Simulation summary

compound & space group & method & result \\
\hline
P$_{12}$O$_{25}$ & P2$_1$/m & r²SCAN+rVV10 & conventional cell volume (Z = 2) 877.6 Å³ \\
cubic AlNaCs$_2$F$_6$ & - & PBE & conventional cell volume 671.6 Å³; number of atoms in the cell 40 \\
CuPd$_2$Pt & P4/mmm & PBEsol & conventional cell volume (Z = 1) 55.72 Å³; volume per atom 13.93 Å³ \\
ZnHgSe$_2$ & P3m1 & PBE & conventional cell volume 108.1 Å³; number of formula units Z 1 \\
monoclinic C12H14AgN7O3 & C2/c & r²SCAN+rVV10 & conventional cell volume 1336 Å³; number of atoms in the cell 148 \\
RhCoBaP$_2$ & I$\bar{4}$m2 & PET-OMat-S (machine-learned potential) & conventional cell volume (10 atoms) 191.6 Å³ \\
AgCaSb & P6$_3$mc & r2SCAN & conventional cell volume (Z = 2) 150.4 Å³ \\
SnInNb$_6$ & Pm$\bar{3}$ & PBEsol & conventional cell volume (8 atoms) 145.2 Å³ \\
Ga$_8$Se$_5$S$_3$ & Cm & r²SCAN+D3(BJ) & conventional cell volume 746.9 Å³; number of formula units Z 2 \\
tetragonal CdP$_2$ & - & PBE+D3 & conventional cell volume (Z = 8) 549.8 Å³ \\
Sc$_6$TeSe$_4$ & C2/m & r2SCAN & conventional cell volume 485.1 Å³; number of atoms in the cell 22 \\
SnZrS$_4$ & P2/m & PBE+D3(BJ) & conventional cell volume (6 atoms) 132.9 Å³ \\
Na2VNbO6 & Fm-3m & SevenNet-0 (machine-learned potential) & conventional cell volume 471.2 Å³; number of atoms in the cell 40 \\
Cr$_2$SrK$_2$O$_8$ & R$\bar{3}$m & r²SCAN+rVV10 & conventional cell volume (hexagonal axes, Z = 3) 565.9 Å³; volume per atom 14.51 Å³ \\
Ta$_2$ScS$_4$ & Imm2 & r2SCAN & conventional cell volume 257.2 Å³; number of atoms in the cell 14 \\
Al$_2$ScYO$_6$ & Pmn2$_1$ & HSE06 & conventional cell volume (Z = 2) 194.4 Å³ \\
triclinic AlCu16Ge7PrS32Zn7 & P1 & B3LYP & conventional cell volume (Z = 1) 1294 Å³; volume per atom 20.22 Å³ \\
Re$_3$MoTaHf & P$\bar{3}$m1 & r2SCAN & conventional cell volume 202.8 Å³; number of atoms in the cell 12 \\
Cs2Mg3W4O16 & I-42d & r²SCAN+U & conventional cell volume (Z = 4) 1906 Å³; volume per atom 19.06 Å³ \\
cubic TiCs$_2$I$_6$ & - & r²SCAN+rVV10 & conventional cell volume 1487 Å³; number of atoms in the cell 36 \\
zinc-blende GaN & F-43m & WC & conventional cell volume 94.61 Å³; number of atoms in the cell 8 \\
Tc$_2$ZnMgO$_6$ & R3 & r2SCAN & conventional cell volume (hexagonal axes, 30 atoms) 318.6 Å³ \\
PdCa$_2$H$_4$ & I4/mmm & r2SCAN & conventional cell volume (Z = 2) 173.3 Å³ \\
HfNa$_2$S$_3$ & C2/m & r2SCAN & conventional cell volume 497.8 Å³; number of atoms in the cell 24; volume per atom 20.74 Å³ \\
NpMnF$_6$ & P2$_1$/m & r2SCAN & conventional cell volume (16 atoms) 193.6 Å³ \\
zinc-blende BP & - & PBE & conventional cell volume (Z = 4) 93.97 Å³ \\
α-SnCsI$_3$ & Pm$\bar{3}$m & PBE & conventional cell volume 250.5 Å³; number of atoms in the cell 5 \\
TiZrMg$_4$O$_8$ & P$\bar{1}$ & r2SCAN & conventional cell volume 171.2 Å³; number of formula units Z 1; volume per atom 12.23 Å³ \\
Bi$_3$Y$_4$La$_4$Sb & I4mm & r2SCAN & conventional cell volume 778.4 Å³; number of formula units Z 2 \\
GaInSb$_2$ & P3m1 & PBEsol & conventional cell volume (4 atoms) 126.3 Å³ \\
Ru$_3$W & P4/mmm & rev-vdW-DF2 & conventional cell volume (4 atoms) 56.94 Å³ \\
Sn$_3$Ti$_3$Sc$_2$Zr & Amm2 & r²SCAN+SOC & conventional cell volume (18 atoms) 380.8 Å³ \\